Calculated properties

Task: estimate the r²SCAN result for tetragonal ScCmO₄ (P4/mmm).
Answer: total moment μ_tot 5 μB per formula unit, magnetization 0.83 T and spin polarisation at the Fermi level 100 %